First-principles data

| compound | symmetry | case | method | result |
|---|---|---|---|---|
| C6Cr3Li4O18 | P-1 | - | r2SCAN+U | Curie–Weiss temperature 11 K |
| In2N6Sc3Y | Amm2 | biaxially strained by -2.4% in the (001) plane | DFT-PBEsol | strain energy per atom 16.49 meV/atom; mean in-plane normal stress in the tension-positive convention -9.027 GPa |